DFT results

crystal & symmetry & functional & result \\
\hline
La3Mg2Pd6 & Im-3m, No. 229 & r2SCAN meta-GGA & magnetization 0.057 T; spin polarization ratio at the Fermi level 4 % \\
MgPt3Zn2 & P4/mmm & r2SCAN meta-GGA & theoretical electronic band gap E_g with SOC included 0.00 eV \\